{"compound": "TaSi2(10-11)/Si2N2O(110) junction", "method": "r2SCAN+rVV10", "remark": "this method failed a lab check: work of separation", "work of separation [J/m²]": 2.01}
{"compound": "PdAs2(100)/Hf2S(0001) junction", "method": "r2SCAN+rVV10", "work of separation [J/m²]": 3.45, "shortest distance across [Å]": 2.52, "contact potential [eV]": 0.61}